First-principles data

Ca3Au7Ge4 in Imm2
functional: r²SCAN
remark: metallic, and in good metals electrons carry most of the heat
Pugh ratio (K/G): 3.81
longitudinal elastic wave velocity (v_l): 3.37 km/s
transverse acoustic velocity: 1.49 km/s
Debye velocity: 1.68 km/s
Debye temperature: 184 K
theoretical minimum κ_L: 0.48 W/m-K

Fe3Co4 in R-3m
functional: r²SCAN
remark: metallic, and in good metals electrons carry most of the heat
Pugh ratio (K/G): 1.70
longitudinal elastic wave velocity (v_l): 6.51 km/s
transverse acoustic velocity: 3.74 km/s
Debye velocity: 4.15 km/s
Debye temperature: 551 K
theoretical minimum κ_L: 1.5 W/m-K

Tutton salt Tl2Ni(SO4)2·6H2O
functional: r2SCAN+U
Pugh ratio (K/G): 3.00
longitudinal elastic wave velocity (v_l): 3.34 km/s
transverse acoustic velocity: 1.61 km/s
Debye velocity: 1.80 km/s
Debye temperature: 243 K
theoretical minimum κ_L: 0.75 W/m-K

ordered Pd3In0.5Ga0.5 in P4/mmm
functional: r²SCAN
remark: metallic, and in good metals electrons carry most of the heat
Pugh ratio (K/G): 4.62
longitudinal elastic wave velocity (v_l): 4.40 km/s
transverse acoustic velocity: 1.81 km/s
Debye velocity: 2.04 km/s
Debye temperature: 245 K
theoretical minimum κ_L: 0.72 W/m-K

GaV2O4 in I41/amd
functional: r2SCAN+U
Pugh ratio (K/G): 2.90
longitudinal elastic wave velocity (v_l): 7.53 km/s
transverse acoustic velocity: 3.66 km/s
Debye velocity: 4.11 km/s
Debye temperature: 559 K
theoretical minimum κ_L: 1.7 W/m-K

MgFeSi2O6 in C2/c
functional: r2SCAN+U
Pugh ratio (K/G): 2.35
longitudinal elastic wave velocity (v_l): 7.43 km/s
transverse acoustic velocity: 3.87 km/s
Debye velocity: 4.33 km/s
Debye temperature: 578 K
theoretical minimum κ_L: 1.7 W/m-K

silver chromium disulfide (AgCrS2) in R3m
functional: r²SCAN
Pugh ratio (K/G): 2.61
longitudinal elastic wave velocity (v_l): 5.00 km/s
transverse acoustic velocity: 2.52 km/s
Debye velocity: 2.83 km/s
Debye temperature: 319 K
theoretical minimum κ_L: 0.80 W/m-K

TlMgInCl6 in P-31c
functional: r2SCAN+rVV10
Pugh ratio (K/G): 2.60
longitudinal elastic wave velocity (v_l): 3.10 km/s
transverse acoustic velocity: 1.56 km/s
Debye velocity: 1.75 km/s
Debye temperature: 171 K
theoretical minimum κ_L: 0.37 W/m-K

C13H10N2O4 in P-1
functional: r2SCAN+rVV10
Pugh ratio (K/G): 2.33
longitudinal elastic wave velocity (v_l): 3.59 km/s
transverse acoustic velocity: 1.87 km/s
Debye velocity: 2.10 km/s
Debye temperature: 296 K
theoretical minimum κ_L: 0.92 W/m-K

HoCuSi in P63/mmc
functional: r²SCAN
remark: metallic, and in good metals electrons carry most of the heat
Pugh ratio (K/G): 1.63
longitudinal elastic wave velocity (v_l): 4.92 km/s
transverse acoustic velocity: 2.86 km/s
Debye velocity: 3.17 km/s
Debye temperature: 359 K
theoretical minimum κ_L: 0.86 W/m-K

La8AsP3Se4 in R-3m
functional: r2SCAN+rVV10
remark: metallic, and in good metals electrons carry most of the heat
Pugh ratio (K/G): 1.77
longitudinal elastic wave velocity (v_l): 4.75 km/s
transverse acoustic velocity: 2.70 km/s
Debye velocity: 3.00 km/s
Debye temperature: 294 K
theoretical minimum κ_L: 0.61 W/m-K

Sr3InSn3 in C2/m
functional: r²SCAN
remark: metallic, and in good metals electrons carry most of the heat
Pugh ratio (K/G): 1.96
longitudinal elastic wave velocity (v_l): 3.42 km/s
transverse acoustic velocity: 1.88 km/s
Debye velocity: 2.10 km/s
Debye temperature: 195 K
theoretical minimum κ_L: 0.39 W/m-K

ScPdAgGa in F-43m
functional: r²SCAN
remark: metallic, and in good metals electrons carry most of the heat
Pugh ratio (K/G): 5.27
longitudinal elastic wave velocity (v_l): 4.29 km/s
transverse acoustic velocity: 1.67 km/s
Debye velocity: 1.89 km/s
Debye temperature: 220 K
theoretical minimum κ_L: 0.65 W/m-K

2-manganese tetraphosphide
functional: r²SCAN
Pugh ratio (K/G): 1.16
longitudinal elastic wave velocity (v_l): 8.72 km/s
transverse acoustic velocity: 5.52 km/s
Debye velocity: 6.08 km/s
Debye temperature: 742 K
theoretical minimum κ_L: 1.8 W/m-K

La2Mn2O3Se2 in I4/mmm
functional: r²SCAN
Pugh ratio (K/G): 1.86
longitudinal elastic wave velocity (v_l): 4.84 km/s
transverse acoustic velocity: 2.71 km/s
Debye velocity: 3.01 km/s
Debye temperature: 343 K
theoretical minimum κ_L: 0.83 W/m-K

Ni5Cu2Zn2 in C2/m
functional: r²SCAN
remark: metallic, and in good metals electrons carry most of the heat
Pugh ratio (K/G): 2.62
longitudinal elastic wave velocity (v_l): 5.46 km/s
transverse acoustic velocity: 2.75 km/s
Debye velocity: 3.08 km/s
Debye temperature: 411 K
theoretical minimum κ_L: 1.2 W/m-K

MgTiIr4Zn2 in P4/mmm
functional: r²SCAN
remark: metallic, and in good metals electrons carry most of the heat
Pugh ratio (K/G): 2.18
longitudinal elastic wave velocity (v_l): 4.94 km/s
transverse acoustic velocity: 2.63 km/s
Debye velocity: 2.94 km/s
Debye temperature: 363 K
theoretical minimum κ_L: 0.97 W/m-K

LiMnO(PO4) in P-1
functional: r2SCAN+U
Pugh ratio (K/G): 1.92
longitudinal elastic wave velocity (v_l): 7.48 km/s
transverse acoustic velocity: 4.15 km/s
Debye velocity: 4.62 km/s
Debye temperature: 640 K
theoretical minimum κ_L: 1.9 W/m-K

Sr2MnRh3As4 in P-4m2
functional: r²SCAN
remark: metallic, and in good metals electrons carry most of the heat
Pugh ratio (K/G): 2.66
longitudinal elastic wave velocity (v_l): 4.56 km/s
transverse acoustic velocity: 2.28 km/s
Debye velocity: 2.56 km/s
Debye temperature: 284 K
theoretical minimum κ_L: 0.71 W/m-K

OsOCl2 in Immm
functional: r2SCAN+rVV10
Pugh ratio (K/G): 1.45
longitudinal elastic wave velocity (v_l): 4.31 km/s
transverse acoustic velocity: 2.58 km/s
Debye velocity: 2.86 km/s
Debye temperature: 323 K
theoretical minimum κ_L: 0.76 W/m-K

Sb2Se in C2/m
functional: r2SCAN+rVV10
remark: metallic, and in good metals electrons carry most of the heat
Pugh ratio (K/G): 1.88
longitudinal elastic wave velocity (v_l): 3.37 km/s
transverse acoustic velocity: 1.88 km/s
Debye velocity: 2.10 km/s
Debye temperature: 204 K
theoretical minimum κ_L: 0.42 W/m-K

Mg8Sb in I4/mmm
functional: r²SCAN
remark: metallic, and in good metals electrons carry most of the heat
Pugh ratio (K/G): 2.68
longitudinal elastic wave velocity (v_l): 4.94 km/s
transverse acoustic velocity: 2.47 km/s
Debye velocity: 2.77 km/s
Debye temperature: 291 K
theoretical minimum κ_L: 0.68 W/m-K

SrHgO2 in R-3m
functional: r²SCAN
Pugh ratio (K/G): 4.59
longitudinal elastic wave velocity (v_l): 3.52 km/s
transverse acoustic velocity: 1.45 km/s
Debye velocity: 1.64 km/s
Debye temperature: 179 K
theoretical minimum κ_L: 0.48 W/m-K

La2CuSn in P21/m
functional: r²SCAN
remark: metallic, and in good metals electrons carry most of the heat
Pugh ratio (K/G): 2.18
longitudinal elastic wave velocity (v_l): 3.59 km/s
transverse acoustic velocity: 1.91 km/s
Debye velocity: 2.14 km/s
Debye temperature: 207 K
theoretical minimum κ_L: 0.44 W/m-K